crystal, symmetry, case, theory, remark, result, experimental value
MgZnSi2P4, I-4, -, DFT-r2SCAN, -, elastic constant (C11) 132 GPa; elastic constant (C12) 59.3 GPa; elastic constant (C13) 67.6 GPa; elastic constant (C33) 120 GPa; elastic constant (C44) 63.0 GPa; elastic constant (C66) 57.2 GPa, -
BaPtTaO6, P312, -, DFT-r2SCAN, -, shear modulus 29.9 GPa; Young's modulus 81.2 GPa; Poisson ratio 0.36; density 7.19 g/cm³; hydrostatic bulk modulus 87.9 GPa; universal anisotropy index 2.2, -
cubic pyrochlore calcium pyrotantalate, -, "(001) plane strained biaxially by +2%, remaining dimensions unchanged", mBJ, -, calculated smallest direct gap 3.150 eV, -
La4Ru2Cl, R-3m, -, r2SCAN+rVV10, -, "barrier to sliding 4.60 meV/Å²; barrier to sliding, at the harder gap if there are two 4.60 meV/Å²", -
Pd5GaAs, P4/mmm, -, DFT-r2SCAN, -, highest mode slope 3.6 cm-1/GPa; highest mode Gruneisen parameter 2.53; least Gruneisen parameter of modes from 50 cm-1 2.22; bulk modulus 168 GPa, -
Ba2SiF8, C2/m, -, DFT-PBEsol, -, static permittivity 7, -
Ni7Si, Fm-3m, -, DFT-r2SCAN, -, mean on site force constant (Ni) 172 N/m; mean on site force constant (Si) 123 N/m, -
ordered In0.5Al0.5Se, C2/c, -, DFT-HSE06, -, calculated least direct gap 0.98 eV; calculated band gap with spin-orbit coupling 0.56 eV, -
potassium manganese trichloride, P4/mbm, -, r2SCAN+U, -, Neel temperature 84 K; mean field temperature 123 K; Curie Weiss temperature -146 K; magnon bandwidth 13 meV; fastest magnon speed 5.9 km/s, "KMnCl3 (tetragonal): Curie-Weiss temperature -122 K; KMnCl3 (α, Pnma): Néel temperature 102 K"
Sr2RhIr3As4, P-4m2, -, DFT-r2SCAN, -, density 10.2 g/cm³, -
FeNi4Cd3, P4/mmm, -, r2SCAN-L, -, net moment 0.5 μB/atom, -
Ti3PO2, P-3m1, -, DFT-r2SCAN, -, field gradient Vzz (P) -0.92 ×10²¹ V/m²; field gradient's asymmetry (P) 0.04; field gradient Vzz (O) -1.15 ×10²¹ V/m²; field gradient's asymmetry (O) 0.19; quadrupole coupling size (O) 0.714 MHz; highest NQR line (O) 0.213 MHz, -
Sc6Ni8Ir8Si7, Fm-3m, -, DFT-r2SCAN, -, density 10.28 g/cm³; cohesive energy 6.08 eV/atom; states at Fermi level 0.48 per eV per atom, -
chalcopyrite CuBSe2, I-42d, "point defect In_Cu, 1-in-10 replacement", DFT (LDA), doubtful: it includes the strain energy of another functional's geometry, substitution energy 2.7 eV, -
Zr3AlN, Cmcm, -, DFT-r2SCAN, -, rms displacement along one axis at 298 K (Zr) 0.061 Å; rms displacement along one axis at 298 K (Al) 0.076 Å; rms displacement along one axis at 298 K (N) 0.066 Å, -
Au6In2Sn, C2/m, -, DFT-r2SCAN, -, energy of formation -0.1 eV/atom, -
LiZnPS4, I-4, at 600 K, DFT-r2SCAN, -, frequency below which heat is carried in 100 nm grains (50%) 50 cm-1; frequency below which heat is carried in 100 nm grains (90%) 81 cm-1, -
Sr2AgAuO4, C2/m, temperature: 300 K, DFT-r2SCAN, -, lattice thermal conductivity (a) 7.5 W/(m K); lattice thermal conductivity (b) 5.4 W/(m K); lattice thermal conductivity (c) 5.0 W/(m K), -
monoclinic Nb2O5(100)/hexagonal MoSe2(0001) junction, -, -, r2SCAN+rVV10, -, work of separation 0.41 J/m²; shortest distance across 3.03 Å; interface dipole 0.29 eV, -
NaSr2SbBr8, P2/m, -, r2SCAN+rVV10, -, nearest neighbours (Sb–Br) 2.80 Å; nearest neighbours (Na–Br) 2.85 Å; nearest neighbours (Sr–Br) 2.97 Å, -
La4CoSn2, P21/m, -, DFT-r2SCAN, -, "electrons per atom (filled shells, Sn 5s) 1.4; band centre from the Fermi level (filled shells, Sn 5s) -7.09 eV; electrons per atom (filled shells, Sn 5p) 3.0; band centre from the Fermi level (filled shells, Sn 5p) -1.72 eV", -
wurtzite beryllium monoxide, -, -, DFT-r2SCAN, doubtful: two programs disagree under PBEsol, mean linear thermal expansion coefficient at 300 K 4.565 10⁻⁶/K; mean Grüneisen parameter at 300 K 0.977, "linear thermal expansion coefficient 9 10⁻⁶/K (average value), Grüneisen parameter 1.27"
PtAuF6, P-1, -, DFT-r2SCAN, -, volume 14 Å³/atom, -
Ba2Ni5Si4, C2/m, -, DFT-r2SCAN, -, states at the Fermi level per eV per atom of its element (Ba 5d) 0.46; states at the Fermi level per eV per atom of its element (Ni 3d) 0.46; states at the Fermi level per eV per atom of its element (Si 3p) 0.37, -
Au3In4, I-43d, "point defect Hg_Au, 1-in-12 replacement", r2SCAN+SOC, -, density of states within about 0.4 eV of the Fermi level 0.313 states/eV per atom, -
trigonal Cs2PtC2(10-10) on tetragonal CuInS2(103), -, -, r2SCAN+rVV10 with HSE06 band edges, -, valence offset (film less substrate) 0.685 eV; conduction offset (film less substrate) 1.01 eV, -
Zr2ZnSi, P21/m, -, DFT-r2SCAN, -, volume 18 Å³/atom, -
TiCuGa, Cmcm, -, DFT-r2SCAN, -, energy of formation -0.3 eV/atom, -
ferroelectric lithium metatantalate, R3c, "(10-10) plane strained biaxially by +1.6%, remaining dimensions unchanged", DFT-PBEsol, without LO-TO splitting, top optical phonon 889 cm-1, -
MoSeS, P-3m1, -, r2SCAN+rVV10, -, field gradient Vzz (Mo) -7.15 ×10²¹ V/m²; field gradient's asymmetry (Mo) 0.00; quadrupole coupling size (Mo) 3.81 MHz; highest NQR line (Mo) 1.14 MHz; field gradient Vzz (Se) -10.9 ×10²¹ V/m²; field gradient's asymmetry (Se) 0.00, -
InGa6P7, Imm2, (001) plane strained biaxially by +1.6%, DFT-PBEsol, -, lowest optical phonon at the zone centre (negative if imaginary) 59.08 cm⁻¹; mean electronic relative permittivity 10.99; long-wavelength refractive index (mean over directions) 3.316, -
Rh2Pt8Sn, C2/m, -, DFT-r2SCAN, -, "electrons per atom (filled shells, Rh 4d) 8.2; band centre from the Fermi level (filled shells, Rh 4d) -2.65 eV; electrons per atom (filled shells, Pt 5d) 9.0; band centre from the Fermi level (filled shells, Pt 5d) -3.47 eV; electrons per atom (filled shells, Sn 5s) 1.3; band centre from the Fermi level (filled shells, Sn 5s) -8.98 eV", -